DFT results

[r²SCAN] cubic HfZrMoNi (F-43m, cubic): energy above hull = 107 meV/atom, cohesive energy = 5.78 eV/atom, states at Fermi level = 0.49 per eV per atom, unenhanced Sommerfeld coefficient = 4.68 mJ/(mol K²), density = 10.29 g/cm³, formation energy with spin-orbit coupling = -0.198 eV/atom
[r²SCAN] hexagonal ScPt2Zn3 (P6/mmm, hexagonal): energy above hull = 42 meV/atom, cohesive energy = 4.03 eV/atom, states at Fermi level = 0.52 per eV per atom, unenhanced Sommerfeld coefficient = 7.38 mJ/(mol K²), density = 10.85 g/cm³, formation energy with spin-orbit coupling = -0.709 eV/atom
[r²SCAN] trigonal Ba3Mg2Au4In2 (P-3m1, trigonal): energy above hull = 103 meV/atom, cohesive energy = 3.15 eV/atom, states at Fermi level = 0.61 per eV per atom, unenhanced Sommerfeld coefficient = 15.8 mJ/(mol K²), density = 7.41 g/cm³, formation energy with spin-orbit coupling = -0.612 eV/atom
[r²SCAN] rhombohedral Pa2O4F (R-3m, rhombohedral): energy above hull = 0.0 meV/atom, cohesive energy = 7.48 eV/atom, states at Fermi level = 0.39 per eV per atom, unenhanced Sommerfeld coefficient = 6.44 mJ/(mol K²), density = 9.18 g/cm³, formation energy with spin-orbit coupling = -3.930 eV/atom